CuS (#131) by DFT (LDA) -> cell volume (Z = 2) 67.92 Å³, volume per atom 16.98 Å³
HgZnSeTe (#160) by Stillinger-Weber (force field) -> volume of the unit cell (hexagonal axes) 332.3 Å³, number of atoms in the cell 12, volume per atom 27.69 Å³
cubic CsO4Cl by DFT-PBEsol -> volume of the conventional unit cell (Z = 4) 474.4 Å³
Hf2VSi2Ge (#65) by DFT-HSE06 -> conventional cell volume (Z = 2) 195.7 Å³, volume per atom 16.31 Å³
Zr3TiNb2Ge4 (#38) by DFT-PBEsol -> unit cell volume 349.9 Å³, number of formula units Z 2
WRh2 (#71) by DFT-PBEsol -> unit cell volume (6 atoms) 84.88 Å³
NbCoRuSi2 (#119) by DFT-PBEsol -> unit cell volume (10 atoms) 136.5 Å³
HfV (#187) by MACE-MPA-0 (machine-learned potential) -> unit cell volume (Z = 1) 36.10 Å³